{"formula": "Lu1 Pd6 Sc3 Y2", "sg": "Immm", "xc": "DFT (r2SCAN)", "volume of the conventional unit cell (Z = 2) [Å³]": 466.5}
{"formula": "Be1 Os1 Sn1", "sg": "I4mm", "xc": "MACE-MPA-0 (machine-learned potential)", "volume of the conventional unit cell [Å³]": 85.88, "number of atoms in the cell": 6}
{"formula": "WC-type niobium nitride", "sg": "P-6m2", "xc": "DFT (PBE)", "unit-cell volume [Å³]": 22.14, "number of formula units Z": 1}
{"formula": "As2 B4 P1 Sb1", "sg": "Pmm2", "xc": "DFT (r2SCAN)", "unit cell volume [Å³]": 113.3, "number of atoms in the cell": 8, "volume per atom [Å³]": 14.16}
{"formula": "2H beta-gallium selenide", "xc": "PBE+D3(BJ)", "unit cell volume [Å³]": 197.3, "number of atoms in the cell": 8}
{"formula": "C1 Ga2 Ir2 Mn4", "sg": "P4/mmm", "xc": "DFT (r2SCAN)", "conventional cell volume [Å³]": 122.3, "number of atoms in the cell": 9}
{"formula": "Al1 As3 Ga1 In1", "sg": "Cm", "xc": "GFN1-xTB (tight binding)", "volume of the conventional unit cell (Z = 2) [Å³]": 282.6, "volume per atom [Å³]": 23.55}
{"formula": "Bi2TeO6", "sg": "C2/c", "xc": "hybrid DFT (HSE06)", "cell volume [Å³]": 580.0, "number of atoms in the cell": 36, "volume per atom [Å³]": 16.11}
{"formula": "Ca1 Mg1 S2", "sg": "P6_3mc", "xc": "r2SCANh", "volume of the conventional unit cell [Å³]": 188.2, "number of atoms in the cell": 8}
{"formula": "wurtzite aluminum phosphide", "xc": "DFT (PBE)", "unit cell volume (Z = 2) [Å³]": 83.44}
{"formula": "Ga2 Se1 Te1", "sg": "P6_3mc", "xc": "rev-vdW-DF2", "unit cell volume [Å³]": 223.6, "number of atoms in the cell": 8}
{"formula": "Sb2S", "sg": "P-3m1", "xc": "r2SCAN+D4", "volume of the conventional unit cell (9 atoms) [Å³]": 248.9}
{"formula": "F6 In1 Sc1", "sg": "Fm-3m", "xc": "hybrid DFT (HSE06)", "conventional cell volume [Å³]": 546.2, "number of formula units Z": 4, "volume per atom [Å³]": 17.07}
{"formula": "wurtzite InN", "sg": "P63mc", "xc": "vdW-DF2", "unit-cell volume [Å³]": 68.58, "number of atoms in the cell": 4, "volume per atom [Å³]": 17.15}
{"formula": "As1 Au2 Pd10 Sb1", "sg": "I4/mmm", "xc": "DFT (PBEsol)", "conventional cell volume [Å³]": 451.5, "number of formula units Z": 2}
{"formula": "Ge2 Mg2 S1 Se2 Te1", "sg": "Cm", "xc": "DFT (r2SCAN)", "cell volume [Å³]": 367.1, "number of formula units Z": 2, "volume per atom [Å³]": 22.95}